DFT results

At the r²SCAN level, hexagonal K2GeF6 in P63mc shows a vibrational free energy at 50 K of 50 meV atom⁻¹, a vibrational free energy at 100 K of 46 meV atom⁻¹, a vibrational free energy at 200 K of 31 meV atom⁻¹, a vibrational free energy at 298 K of 6 meV atom⁻¹, a vibrational free energy at 600 K of -107 meV atom⁻¹ and a vibrational free energy at 1000 K of -315 meV atom⁻¹.

According to r2SCAN+rVV10, YSiTe3 in P-31m has a vibrational free energy at 50 K of 27 meV atom⁻¹, a vibrational free energy at 100 K of 21 meV atom⁻¹, a vibrational free energy at 200 K of -5 meV atom⁻¹, a vibrational free energy at 298 K of -41 meV atom⁻¹, a vibrational free energy at 600 K of -194 meV atom⁻¹ and a vibrational free energy at 1000 K of -457 meV atom⁻¹.

At the r²SCAN level, La3Ga5O12 in Ia-3d shows a vibrational free energy at 50 K of 63 meV atom⁻¹, a vibrational free energy at 100 K of 61 meV atom⁻¹, a vibrational free energy at 200 K of 52 meV atom⁻¹, a vibrational free energy at 298 K of 36 meV atom⁻¹, a vibrational free energy at 600 K of -52 meV atom⁻¹ and a vibrational free energy at 1000 K of -225 meV atom⁻¹.

At the r²SCAN level, A15 V3Si shows a vibrational free energy at 50 K of 44 meV atom⁻¹, a vibrational free energy at 100 K of 42 meV atom⁻¹, a vibrational free energy at 200 K of 31 meV atom⁻¹, a vibrational free energy at 298 K of 10 meV atom⁻¹, a vibrational free energy at 600 K of -95 meV atom⁻¹ and a vibrational free energy at 1000 K of -292 meV atom⁻¹.